Calculated properties

We ran DFT-r2SCAN on LuCr2Si2 (I4/mmm) and found that its log moment slope with log volume is 1.24 and its hydrostatic bulk modulus is 104 GPa.
When a gallium-site vacancy (V(Ga)) in beta-gallium(III) selenide (#9) (Wyckoff position 4a (0, 0.09, 0)) is calculated with r2SCAN with HSE06 band edges, the zero phonon line (hole capture at charge -2) is 1.51 eV, the relaxation energy (hole capture at charge -2) is 0.90 eV, the mean phonon energy (hole capture at charge -2) is 9 meV, the lower bound on the Huang Rhys factor (hole capture at charge -2) is 96.9, the classical barrier to nonradiative capture (hole capture at charge -2) is 0.10 eV and the emission peak if radiative (hole capture at charge -2) is 0.61 eV.
When monoclinic scandium gold zinc germanide Sc₃Au₂Zn₂Ge₂ (#8) is calculated with vdW-DF3-opt2, the density of states within about 0.2 eV of the Fermi level is 0.599 states/eV per atom.
When cubic BeSiB (#216) is calculated with DFT-PBEsol, the density of states within about 0.2 eV of the Fermi level is 0.361 states/eV per atom, the mean Fermi velocity is 9.687 10⁵ m/s, the Drude plasma energy (mean over directions) is 10.05 eV and the resistivity times mean free path, ρλ (mean over directions) is 5.188 10⁻¹⁶ Ω m².
We ran DFT-r2SCAN on AgSn2 (I4/mcm) and found that its mean Bader basin volume (Ag) is 19.7 Å³ and its mean Bader basin volume (Sn) is 25.7 Å³.
We ran DFT-r2SCAN on tetragonal Ti₈ON₄ (#115) (remark: without LO-TO splitting) and found that its top optical phonon is 657 cm-1.
We ran r2SCAN+rVV10 with HSE06 band edges on Pm-3m SrTiO3(110) on Fm-3m CaF2(110) and found that its valence offset (film less substrate) is 3.13 eV and its conduction offset (film less substrate) is -3.03 eV.
We ran DFT-r2SCAN on ScHfPdCu (F-43m) and found that its interband ε2 (0.5 eV) is 113, its interband ε2 (0.75 eV) is 43, its interband ε2 (1 eV) is 19, its interband ε2 (1.25 eV) is 10, its interband ε2 (1.5 eV) is 9.7 and its interband ε2 (2 eV) is 6.9.
We ran r2SCAN+rVV10 on orthorhombic ordered Ba₀.₈Sr₀.₂S (#71) (for T = 600 K) and found that its cubic forces at classical thermal displacements percent of harmonic is 27, its four phonon percent of heat carrying phonons scattering is 12 and its tunnelling percent of conductivity is 9.
When free carriers (electrons) in tetragonal In₄GeS₃ (#139) is calculated with r2SCAN + SOC (remark: The undoped crystal's own electrons and holes change the coefficient by 10 μV/K or more up to 10²¹ per cm³ at 300 K, up to 10²¹ at 600 K and up to 10²¹ at 900 K, and the second set's often at heavier doping and lower temperature too. Those values hang on the overlap, and on giving electrons and holes the same relaxation time. r2SCAN can close a real gap. HSE06 gives these bands no gap), the highest power factor over relaxation time (300 K) is 0.33 ×10¹⁰ W/(m K² s), the highest power factor over relaxation time (600 K) is 1.3 ×10¹⁰ W/(m K² s) and the highest power factor over relaxation time (900 K) is 2.9 ×10¹⁰ W/(m K² s).
When tetragonal Zn₄MnTe₄Se (#82) is calculated with DFT-r2SCAN (remark: the magnetic order is undecided), the net moment is 0.5 μB/atom.
When orthorhombic Sr-Pt-Sn compound SrPtSn (#62) is calculated with DFT-r2SCAN, the states at the Fermi level per eV per atom of its element (Sr 4d) is 0.29, the states at the Fermi level per eV per atom of its element (Pt 5d) is 0.20, the states at the Fermi level per eV per atom of its element (Sn 5s) is 0.039 and the states at the Fermi level per eV per atom of its element (Sn 5p) is 0.50.